First-principles data

Crystal	Symmetry	Functional	Electron effective mass [m_0]
cubic Cd3ZnTe4	P-43m, No. 215	PBEsol	0.06
BaLi2O2	I41/amd	rSCAN	0.44
tetragonal BeAgPO4	I-4, No. 82	r2SCAN	0.54
rhombohedral PdRaCl6	R-3m, No. 166	r2SCAN+rVV10	0.75